{"formula": "LiTi2Tc", "sg": "Fm-3m", "xc": "r²SCAN", "volume per atom [Å3/atom]": 14.9}